{"formula": "Ga2Al2AsBi3", "sg": "P3m1", "xc": "r²SCAN", "remark": "doubtful; metallic, and in good metals electrons carry most of the heat; the lattice part leaves out scattering by electrons, so may be too high", "c-axis lattice thermal conductivity at 300 K [W m⁻¹ K⁻¹]": 7.784}